Hf2Zr3SnSb3 [Cmcm] by r2SCAN meta-GGA -> crystal density 9.35 g/cc, formation energy ΔE_cp relative to the most competing phases 19 meV/atom, cohesive energy per atom 5.18 eV/atom, electronic density of states at the Fermi level N(E_F) 0.57 per eV per atom
Cs2 Hg1 Sn1 [P6̄2m] by r2SCAN meta-GGA -> crystal density 4.79 g/cc, cohesive energy per atom 1.51 eV/atom, electronic density of states at the Fermi level N(E_F) 0.179 per eV per atom
K1 N1 O5 Ti3 [Cmcm] by r2SCAN+rVV10 -> crystal density 3.47 g/cc, cohesive energy per atom 6.37 eV/atom
Br2 F4 Rb2 Te1 [I4/mmm] by r2SCAN+rVV10 -> crystal density 3.70 g/cc, formation energy ΔE_cp relative to the most competing phases 74 meV/atom, cohesive energy per atom 3.33 eV/atom